Calculated properties

[r2SCAN] Al1 C1 Mo1 Y1 [#12]: unit-cell volume = 259.7 Å³, number of formula units Z = 4
[PBEsol] Co3 Pt1 S2 Si1 [#166]: unit cell volume (hexagonal axes) = 274.1 Å³, number of formula units Z = 3
[PBE+U] Co1 O8 Ta2 Zn2 [#15]: volume of the conventional unit cell = 605.3 Å³, number of atoms in the cell = 52, volume per atom = 11.64 Å³
[r2SCAN+rVV10] Mg1 Sb2 Se4 [#12]: unit cell volume = 748.7 Å³, number of atoms in the cell = 28, volume per atom = 26.74 Å³
[r2SCAN] As1 Cu1 Ge1 Te1 [#160]: cell volume V (hexagonal axes) = 294.6 Å³, number of atoms in the cell = 12, volume per atom = 24.55 Å³
[PBE] cubic perovskite AgMgF3: unit-cell volume (5 atoms) = 64.65 Å³
[r2SCAN] Zn2(TeO3)F2 [Pnma]: unit cell volume (32 atoms) = 397.4 Å³
[LDA] Mg1 Zn8 [#139]: cell volume V (18 atoms) = 257.2 Å³, volume per atom = 14.29 Å³
[r2SCAN] IrRh2Co3 [P1]: unit cell volume = 75.91 Å³, number of atoms in the cell = 6
[vdW-DF2] Cu3 Ni5 Sn4 Zr4 [#215]: cell volume (16 atoms) = 277.9 Å³, volume per atom = 17.37 Å³
[PBE] boron nitride (BN) [#194]: volume of the unit cell = 46.80 Å³, number of formula units Z = 2, volume per atom = 11.70 Å³
[r2SCAN] Cs2Li4LaAcAs4 [C2/m]: volume of the conventional unit cell = 676.5 Å³, number of formula units Z = 2
[r2SCAN] Hg2 Ir4 Sc3 [#139]: unit cell volume (18 atoms) = 314.3 Å³
[r2SCAN+U] chromium antimonate (CrSbO4) [#65]: conventional cell volume (Z = 2) = 129.6 Å³
[r2SCAN] Mg3Pd [P63/mmc]: unit cell volume = 155.2 Å³, number of atoms in the cell = 8
[rigid-ion Morse (force field)] Ca1 O2 Zn1 [#65]: cell volume V (16 atoms) = 247.2 Å³
[PBEsol] Al1 Ga1 N2 [#8]: unit-cell volume (24 atoms) = 261.9 Å³
[r2SCAN+rVV10] C8H10O3 [#2]: cell volume = 362.9 Å³, number of formula units Z = 2, volume per atom = 8.640 Å³
[r2SCAN] Au4 Ba3 Mg1 [#63]: conventional cell volume = 966.7 Å³, number of atoms in the cell = 32
[rigid-ion Morse (force field)] Ba6 Ge1 O10 Si1 [#121]: unit cell volume = 623.6 Å³, number of formula units Z = 2
[PBEsol] Ac3 Ir1 Mg1 [#63]: cell volume (20 atoms) = 717.4 Å³
[r2SCAN] N1 O1 Ti2 [#141]: cell volume = 154.2 Å³, number of atoms in the cell = 16
[r2SCAN+rVV10] Cd1 Cs1 Se3 Sm1 [#63]: cell volume V (24 atoms) = 766.3 Å³, volume per atom = 31.93 Å³
[HSE06] monoclinic gallia: cell volume V (Z = 4) = 210.7 Å³, volume per atom = 10.53 Å³